GeSc2S2Te2 (Imm2) by r2SCAN meta-GGA → maximum first-shell Sc–neighbour separation r_max 2.975 angstrom